| compound | space group | functional | result |
|---|---|---|---|
| LiInHf<sub>2</sub>O<sub>6</sub> | No. 25 | DFT-PBEsol | volume of the unit cell 139.7 Å³; number of formula units Z 1; volume per atom 13.97 Å³ |
| SrAuSbTe<sub>3</sub> | No. 11 | DFT (r2SCAN) | volume of the unit cell 382.8 Å³; number of formula units Z 2; volume per atom 31.90 Å³ |
| Ru | Fm-3m | SCAN | volume of the unit cell (4 atoms) 53.80 Å³ |
| La<sub>2</sub>Y<sub>2</sub>Hf<sub>3</sub> | No. 38 | MS0 | volume of the unit cell 781.9 Å³; number of atoms in the cell 28 |
| CsSnAsSe<sub>3</sub> | No. 160 | r²SCAN+rVV10 | volume of the unit cell (hexagonal axes, 18 atoms) 600.1 Å³; volume per atom 33.34 Å³ |
| PtSTe | No. 187 | PBE+D3(BJ) | volume of the unit cell 122.8 Å³; number of atoms in the cell 6; volume per atom 20.47 Å³ |
| Cs<sub>2</sub>AgAuO<sub>2</sub> | No. 69 | DFT-PBEsol | volume of the unit cell 1256 Å³; number of atoms in the cell 48; volume per atom 26.18 Å³ |
| Ti2PtAl3 | P3m1 | DFT (r2SCAN) | volume of the unit cell (Z = 1) 97.04 Å³ |
| Hf<sub>2</sub>Ti<sub>2</sub>AsSb | No. 107 | DFT (r2SCAN) | volume of the unit cell 224.2 Å³; number of formula units Z 2 |
| CsCuCrF6 | P41 | DFT (r2SCAN) | volume of the unit cell 549.4 Å³; number of formula units Z 4 |
| HfFePt2 | P4/mmm | MACE-MPA-0 (machine-learned potential) | volume of the unit cell (4 atoms) 61.59 Å³ |
| Ag<sub>6</sub>HgIn | No. 38 | DFT (r2SCAN) | volume of the unit cell (16 atoms) 293.1 Å³; volume per atom 18.32 Å³ |
| SrPt<sub>2</sub>Zn<sub>4</sub> | No. 136 | SevenNet-l3i5 (machine-learned potential) | volume of the unit cell 259.3 Å³; number of atoms in the cell 14 |
| SiCO<sub>4</sub> | No. 1 | DFT (r2SCAN) | volume of the unit cell 142.5 Å³; number of atoms in the cell 12 |
| TaNbC<sub>2</sub> | No. 59 | DFT (r2SCAN) | volume of the unit cell 89.48 Å³; number of formula units Z 2 |
| cesium lead chloride | No. 160 | r²SCAN+rVV10 | volume of the unit cell (hexagonal axes, Z = 3) 535.2 Å³; volume per atom 35.68 Å³ |
| Mn<sub>3</sub>Sn | No. 194 | BLYP | volume of the unit cell 123.6 Å³; number of atoms in the cell 8 |
| alpha-cristobalite silica | - | non-SCC DFTB (tight binding) | volume of the unit cell 162.2 Å³; number of formula units Z 4 |
| romarchite (tin monoxide) | - | DFT (LDA) | volume of the unit cell 67.78 Å³; number of formula units Z 2 |
| ZrTa<sub>3</sub>C<sub>4</sub> | No. 139 | DFT (LDA) | volume of the unit cell (16 atoms) 177.8 Å³ |
| water | No. 102 | DFT (LDA) | volume of the unit cell (6 atoms) 31.48 Å³ |
| La<sub>3</sub>YO<sub>8</sub> | No. 8 | DFT (r2SCAN) | volume of the unit cell (24 atoms) 354.2 Å³ |
| trichromium silicide | No. 223 | AM05 | volume of the unit cell 88.71 Å³; number of formula units Z 2 |
| Ba<sub>2</sub>CuAl<sub>7</sub> | No. 115 | DFT (r2SCAN) | volume of the unit cell (10 atoms) 229.7 Å³ |